barium magnesium uranium sulfide (Ba3MgUS6) (R-3c) was studied in r2SCAN+rVV10 shifted to the HSE06 gap, where its calculated onset above band gap equals 0.30 eV, its onset of direct absorption at 10 per μm equals 3.88 eV, its direct absorption at 589 nm equals 0.00 per μm and its efficiency of an ideal solar cell 0.5 μm thick by direct absorption equals 6.5 %.